{"formula": "WTeS", "sg": "Pnnm", "xc": "r2SCAN+rVV10", "mass per unit volume [g/cc]": 8.72, "signed distance to the hull of all other phases (positive above) [meV/atom]": 30, "E_coh per atom [eV per atom]": 5.14}
{"formula": "Cs4KLiFe2F12", "sg": "R-3m", "xc": "r2SCAN+U", "AFM–PM transition temperature TN [K]": 0.46, "mean-field estimate of the ordering temperature [K]": 0.82, "Curie–Weiss θ [K]": -1.1, "magnon bandwidth W [meV]": 0.098}
{"formula": "Sr3Ag4Zn4", "sg": "Immm", "xc": "DFT (r2SCAN)", "stiffness coefficient c11 [GPa]": 54.9, "stiffness coefficient c12 [GPa]": 30.1, "stiffness coefficient c13 [GPa]": 40.3, "stiffness coefficient c22 [GPa]": 72.0, "stiffness coefficient c23 [GPa]": 49.0, "stiffness coefficient c33 [GPa]": 76.0}
{"formula": "Sc2Se3", "sg": "Fddd", "case": "Sb on Se's site", "xc": "r2SCAN, against HSE06's band edges", "donor level below the CBM [eV]": 0.97, "acceptor CTL w.r.t. VBM [eV]": 0.73, "deepest defect level measured from the nearest band edge [eV]": 0.73}